First-principles data

LiTlFe2Cl8 (C2/m) by r2SCAN+U+rVV10 shifted to the HSE06 gap -> refractive index at 589 nm (nearly perpendicular to the bc plane) 1.92, refractive index at 589 nm (along b) 1.94, refractive index at 589 nm (at 6° from c) 1.98